Calculated properties

r²SCAN gives BaCuIn<sub>2</sub>Ge in I4mm a maximum phonon energy of 23 meV.